{"compound": "BaZn(CO3)2(0001) slab", "space_group": "R-3", "system": "top layer a half-occupied layer of Zn, then CO3, from the bulk band edges", "method": "HSE06", "surface electron affinity (EA) [eV]": 1.8}
{"compound": "Ba2CrO5(2 0 -1) slab", "space_group": "C2/m", "system": "top layer 2 O, then Cr, from the bulk band edges", "method": "r2SCAN", "surface electron affinity (EA) [eV]": 3.5}
{"compound": "TiSnO4", "space_group": "Cmmm", "system": "(010) surface, ending in O over TiSnO2, from the bulk band edges", "method": "r2SCAN", "surface electron affinity (EA) [eV]": 5.3}
{"compound": "Ge3F8(0 1 1) slab", "space_group": "P2_1/c", "system": "top layer Ge, then F, from the bulk band edges", "method": "r²SCAN+rVV10", "surface electron affinity (EA) [eV]": 3.3}
{"compound": "strontium scandate (SrSc2O4)", "space_group": "Cmcm", "system": "(0 0 1) face, top layer SrO, then O, from the bulk band edges", "method": "HSE06", "surface electron affinity (EA) [eV]": 0.3}
{"compound": "Sm(IO3)3·2H2O", "space_group": "P-1", "system": "(100) surface, ending in half a plane of O over half a plane of O and O, from the bulk band edges", "method": "r²SCAN+rVV10", "remark": "4f levels left out", "surface electron affinity (EA) [eV]": 3.9}
{"compound": "Cs4PbO3(1 0 0) slab", "space_group": "P2_1", "system": "top layer Cs, then Cs and O, from the bulk band edges", "method": "r²SCAN+rVV10", "surface electron affinity (EA) [eV]": -0.4}
{"compound": "Ga4GeSb2Te(1 0 0) slab", "space_group": "I-42m", "system": "9.0 Å film", "method": "HISS", "surface electron affinity (EA) [eV]": 4.1}
{"compound": "BaIn2Se4", "space_group": "Fddd", "system": "(010) surface, ending in Se over 2 Ba, from the bulk band edges", "method": "HSE06", "surface electron affinity (EA) [eV]": 2.7}
{"compound": "Cs2MgCl4(1 0 0) slab", "space_group": "I4/mmm", "system": "10.1 Å film", "method": "HSE06", "surface electron affinity (EA) [eV]": 1.2}
{"compound": "Ni3Sn(PO4)4(1 0 -1) slab", "space_group": "Pm", "system": "top layer a half-occupied layer of O, then 2 O and O, from the bulk band edges", "method": "HSE06", "surface electron affinity (EA) [eV]": 6.2}
{"compound": "MnNbF6(1 1 0) slab", "space_group": "P-1", "system": "top layer F, then 2 F, from the bulk band edges", "method": "r²SCAN+U", "surface electron affinity (EA) [eV]": 4.3}
{"compound": "PtSe(1 0 1) slab", "space_group": "P4_2/mmc", "system": "top layer Se, then 2 Pt, from the bulk band edges", "method": "HSE06", "surface electron affinity (EA) [eV]": 5.1}
{"compound": "ordered Cd0.5Zn0.5GeAs2(0 0 1) slab", "space_group": "I-4", "system": "top layer a half-occupied layer of CdGe, then 2 As, from the bulk band edges", "method": "HSE06", "surface electron affinity (EA) [eV]": 3.9}
{"compound": "Bi2Cu5B4O14(1 1 1) slab", "space_group": "P-1", "system": "top layer O, then Bi, from the bulk band edges", "method": "r2SCAN", "surface electron affinity (EA) [eV]": 3.9}
{"compound": "MgHg2CdS4", "space_group": "I-42m", "system": "(102) surface, ending in MgHg2CdS4 over MgHg2CdS4, from the bulk band edges", "method": "HSE06", "surface electron affinity (EA) [eV]": 4.8}
{"compound": "Ga2Al3P5", "space_group": "C2", "system": "(100) surface, 4.3 Å film", "method": "HSE03", "surface electron affinity (EA) [eV]": 4.4}
{"compound": "Cu4ZrS4(0 0 1) slab", "space_group": "I-42m", "system": "21.4 Å film", "method": "PBEsol", "surface electron affinity (EA) [eV]": 4.6}
{"compound": "SrLaAgTe3(0 0 1) slab", "space_group": "Cmcm", "system": "top layer a half-occupied layer of SrAgTe, then Te, from the bulk band edges", "method": "HSE06", "surface electron affinity (EA) [eV]": 3.7}
{"compound": "HgGaSbTe", "space_group": "R3m", "system": "(11-20) surface, 11.1 Å film", "method": "r2SCAN", "surface electron affinity (EA) [eV]": 4.1}
{"compound": "Ba2HoInSe5(0 1 0) slab", "space_group": "Cmc2_1", "system": "top layer Se, then InSe, from the bulk band edges", "method": "r²SCAN+rVV10", "remark": "4f levels left out", "surface electron affinity (EA) [eV]": 4.4}
{"compound": "CuAs2O6(1 0 0) slab", "space_group": "C2/c", "system": "top layer O, then O, As and O, from the bulk band edges", "method": "r2SCAN", "surface electron affinity (EA) [eV]": 7.3}
{"compound": "phosphonium bromide (PH4Br)", "space_group": "P4/nmm", "system": "sheet, 1 layer", "method": "PBEsol+D3(BJ)", "surface electron affinity (EA) [eV]": 1.0}
{"compound": "Ag2ZnSiO4(1 0 0) slab", "space_group": "I-4", "system": "12.4 Å film", "method": "r2SCAN", "surface electron affinity (EA) [eV]": 5.5}
{"compound": "Tl3SbS4(0 0 1) slab", "space_group": "P-1", "system": "top layer Tl, then S, from the bulk band edges", "method": "r²SCAN+rVV10", "surface electron affinity (EA) [eV]": 3.6}
{"compound": "Sr2ZrTe4(0 1 0) slab", "space_group": "Pbam", "system": "top layer Sr, then Te, from the bulk band edges", "method": "r²SCAN+rVV10", "surface electron affinity (EA) [eV]": 4.2}
{"compound": "NdSBr(1 0 -1) slab", "space_group": "P2_1/c", "system": "top layer Br, then Nd, from the bulk band edges", "method": "HSE06", "remark": "4f levels left out", "surface electron affinity (EA) [eV]": 3.0}
{"compound": "BaSr5O6", "space_group": "C2/m", "system": "(010) surface, 5.5 Å film", "method": "HSE06", "surface electron affinity (EA) [eV]": 1.6}
{"compound": "Y2AgCuO4(10-10) slab", "space_group": "P-6m2", "system": "top layer AgO2, then 2 Y, from the bulk band edges", "method": "r2SCAN", "surface electron affinity (EA) [eV]": 2.5}
{"compound": "BeZn2SeTe2", "space_group": "P3m1", "system": "(11-20) surface, 10.2 Å film", "method": "HISS", "surface electron affinity (EA) [eV]": 3.2}
{"compound": "AgCuIn2Se4", "space_group": "I-4", "system": "(001) surface, ending in half a plane of CuIn over 2 Se, from the bulk band edges", "method": "HSE06", "surface electron affinity (EA) [eV]": 4.2}
{"compound": "BaGaAlTe4", "system": "(100) film, about 8 Å thick (on the ordered crystal's own axes), with S for the outermost Te", "method": "PBEsol", "electron affinity (EA) [eV]": 3.3}